HfPt3S8 in P-3m1 by rev-vdW-DF2 -> cell volume V 234.6 Å³, number of formula units Z 1
CaNbB4 in P6/mmm by r2SCAN+D3(BJ) -> cell volume V 61.83 Å³, number of atoms in the cell 6
CsK2Au3Bi2 in R-3m by rev-vdW-DF2 -> cell volume V (hexagonal axes) 777.4 Å³, number of formula units Z 3, volume per atom 32.39 Å³
LiGdCuTe4 in Pmm2 by DFT (r2SCAN) -> cell volume V 197.6 Å³, number of formula units Z 1
BaCdO2 in Cmcm by DFT (r2SCAN) -> cell volume V (16 atoms) 324.0 Å³, volume per atom 20.25 Å³
rock-salt burnt lime in Fm-3m by PBEsol0 -> cell volume V (8 atoms) 108.2 Å³
SrCuZn2In in Imm2 by DFT (PBEsol) -> cell volume V (10 atoms) 204.9 Å³
tantalum dioxide fluoride in P-4m2 by hybrid DFT (HSE06) -> cell volume V 59.20 Å³, number of formula units Z 1
K4CdP2 in R-3m by DFT (PBEsol) -> cell volume V (hexagonal axes, 21 atoms) 737.5 Å³
Tl3Cu8S7 in Pmm2 by DFT (r2SCAN) -> cell volume V (Z = 1) 336.8 Å³
low-barium disilicate by HSEsol -> cell volume V 473.3 Å³, number of formula units Z 4, volume per atom 14.79 Å³
BaYCo4O7 in Cmc21 by r2SCAN+U -> cell volume V 713.4 Å³, number of formula units Z 4
AuGa2 in Fm-3m by DFT (r2SCAN) -> cell volume V 226.9 Å³, number of formula units Z 4
LaAu2ZnSi in I4mm by DFT (r2SCAN) -> cell volume V (Z = 2) 200.5 Å³
Cu4ZnAl in C2/m by PET-OMAD-S (machine-learned potential) -> cell volume V (Z = 2) 145.4 Å³, volume per atom 12.12 Å³
Zn2CoMnO4 in Pc by r2SCAN+U+rVV10 -> cell volume V (Z = 2) 193.6 Å³